Simulation summary

Zr8Ru3Zn [P422], reaction: uptake_H2; the RPA on a reaction (on r2SCAN's orbitals); RPA energy released on H2 uptake 2.47 eV per molecule